Computed values

formula	space group	theory	result	experimental value
GaIn2Mn3Y3	P-62m	r2SCAN meta-GGA	calculated density 5.97 g/cc; formation energy with respect to competing phases 25 meV/atom; crystal binding energy relative to isolated atoms 3.72 eV per atom; density of states at the Fermi level 0.42 per eV per atom	-
Tl3InAs2	Ibam	r²SCAN+rVV10	calculated density 8.40 g/cc; crystal binding energy relative to isolated atoms 2.67 eV per atom; density of states at the Fermi level 0.22 per eV per atom	-
K2TlSbTe4	I-42m	r²SCAN+rVV10	calculated density 5.25 g/cc; formation energy with respect to competing phases 35 meV/atom; crystal binding energy relative to isolated atoms 2.73 eV per atom	-
anti-CdI2-type silver oxide	-	r2SCAN meta-GGA	calculated density 9.01 g/cc; formation energy with respect to competing phases 95 meV/atom; density of states at the Fermi level 0.47 per eV per atom	Ag2O (cubic, Pn-3m): density = 7.14 g/cm³ (289.65 K)
BiIO6	P312	r²SCAN+rVV10	calculated density 5.83 g/cc; formation energy with respect to competing phases 289 meV/atom; crystal binding energy relative to isolated atoms 3.01 eV per atom	-
NbSi4W	P4/mmm	DFT (PBEsol)	calculated density 7.757 g/cc; mean distance to the closest neighbouring atom 2.635 Å; a-axis length 3.225 Å; c-axis lattice parameter 8.010 Å; avg. NN distance at the Nb site (10 neighbors) 2.665 Å	-
Hf3TeSe5	Cm	r²SCAN+rVV10	calculated density 7.21 g/cc; formation energy with respect to competing phases 15 meV/atom; crystal binding energy relative to isolated atoms 5.44 eV per atom	-
AlAuTi	P63/mmc	r2SCAN meta-GGA	calculated density 9.19 g/cc; crystal binding energy relative to isolated atoms 4.46 eV per atom; density of states at the Fermi level 0.57 per eV per atom	-
Cl3TlV	Pnma	r²SCAN+rVV10	calculated density 4.99 g/cc; formation energy with respect to competing phases -27 meV/atom; crystal binding energy relative to isolated atoms 3.82 eV per atom	-
MoNbO5	P-1	r2SCAN meta-GGA	calculated density 4.73 g/cc; formation energy with respect to competing phases 41 meV/atom; crystal binding energy relative to isolated atoms 6.21 eV per atom	-
Cs2I6Po	Fm-3m	r²SCAN+rVV10	calculated density 5.01 g/cc; formation energy with respect to competing phases -84 meV/atom; crystal binding energy relative to isolated atoms 2.43 eV per atom	-
ordered LiMg0.5Zn0.5Pt2	P4/mmm	r2SCAN meta-GGA	calculated density 13.15 g/cc; formation energy with respect to competing phases 55 meV/atom; crystal binding energy relative to isolated atoms 4.29 eV per atom; density of states at the Fermi level 0.28 per eV per atom	-
PdTl2Pb	Cmce	r2SCAN meta-GGA	calculated density 11.62 g/cc; formation energy with respect to competing phases 28 meV/atom; crystal binding energy relative to isolated atoms 2.89 eV per atom; density of states at the Fermi level 0.46 per eV per atom	-
F2HPS	P21/c	r²SCAN+D4	calculated density 2.08 g/cc	-
Al2Fe3Mn	C2/m	r2SCAN meta-GGA	calculated density 6.03 g/cc; formation energy with respect to competing phases 79 meV/atom; crystal binding energy relative to isolated atoms 4.22 eV per atom; density of states at the Fermi level 0.65 per eV per atom	-
LiS2Tb	R-3m	r2SCAN meta-GGA	calculated density 4.64 g/cc; formation energy with respect to competing phases -50 meV/atom	-
Pa2Ni8P	Amm2	r2SCAN meta-GGA	calculated density 10.78 g/cc; formation energy with respect to competing phases 0 meV/atom; crystal binding energy relative to isolated atoms 5.38 eV per atom; density of states at the Fermi level 0.70 per eV per atom	-
K3InP2	Ibam	r2SCAN meta-GGA	calculated density 2.59 g/cc; formation energy with respect to competing phases -22 meV/atom; crystal binding energy relative to isolated atoms 2.50 eV per atom	density = 2.58 g/cm³ (orthorhombic, X-ray density)
NaO2V	P63/mmc	r2SCAN meta-GGA	calculated density 4.26 g/cc	-
CoFeO7Sr3	I4mm	r²SCAN+U	calculated density 5.46 g/cc; formation energy with respect to competing phases 24 meV/atom; density of states at the Fermi level 0.08 per eV per atom	-
GaNiV2	Ama2	r2SCAN meta-GGA	calculated density 7.48 g/cc; crystal binding energy relative to isolated atoms 4.42 eV per atom; density of states at the Fermi level 0.68 per eV per atom	-
Cs2HgSnTe4	I-42m	r²SCAN+rVV10	calculated density 5.86 g/cc; formation energy with respect to competing phases -24 meV/atom; crystal binding energy relative to isolated atoms 2.70 eV per atom	-
ordered In0.25Ga0.75	Pmc21	r2SCAN meta-GGA	calculated density 6.25 g/cc; crystal binding energy relative to isolated atoms 2.70 eV per atom; density of states at the Fermi level 0.16 per eV per atom	-
FeSi-type osmium monosilicide	-	r²SCAN+rVV10	calculated density 13.57 g/cc; formation energy with respect to competing phases -3 meV/atom; crystal binding energy relative to isolated atoms 7.08 eV per atom	density = 13.71 g/cm³ (FeSi type)